Computed values

compound; case; functional; remark; vertical defect level above Ev, charge state +1 to +2 [eV]; E_CBM − ε_vert(+1→+2) [eV]
amorphous GaO (atomic ratio Ga:O = 40:60); S substituting for Ga (S_Ga), mean value for the sites sampled; DFT-HSE06; "this method missed its lab check; a learned potential made the glass; only 2 of 6 sites gave a value"; -0.27; 3.97